[r2SCAN with HSE06 band edges] Sr₂RhSbO₆ (P2₁/c), rhodium on the strontium site, growth conditions most conducive to defect formation: formation energy for EF in the middle of the band gap = 2.97 eV
[r2SCAN with HSE06 band edges] Ga2S3 (Imm2), Cr on Ga's site, in the growth that favours it most: formation energy for EF in the middle of the band gap = 1.43 eV
[r2SCAN with HSE06 band edges] β-trisilicon tetranitride, palladium incorporated on the silicon sublattice, growth conditions most conducive to defect formation: formation energy for EF in the middle of the band gap = 6.65 eV
[r2SCAN+rVV10 with HSE06 band edges] BiInSe₃ (Cmc2₁), selenium vacancy, 4a site at x = 0, y = 0.08, z = 0.34, growth conditions giving the lowest defect formation energy (remark: further charges may be stable): formation energy for EF in the middle of the band gap = 1.03 eV
[r2SCAN with HSE06 band edges] ilmenite-type CuVO3 (R-3), Mg on Cu's site, in the growth that favours it most (remark: further charges may be stable): formation energy for EF in the middle of the band gap = 0.10 eV
[r2SCAN+rVV10 with HSE06 band edges] PbSnTe₂ (R3m), tin on the lead site, growth conditions most conducive to defect formation (remark: further charges may be stable): formation energy for EF in the middle of the band gap = 0.02 eV
[r2SCAN with HSE06 band edges] double perovskite Ba₂InSbO₆, potassium incorporated on the barium sublattice, growth conditions most conducive to defect formation (remark: further charges may be stable): formation energy for EF in the middle of the band gap = 0.93 eV
[r2SCAN+rVV10 with HSE06 band edges] chalcopyrite lithium aluminum ditelluride, lithium vacancy, growth conditions most conducive to defect formation (remark: further charges may be stable): formation energy for EF in the middle of the band gap = -0.06 eV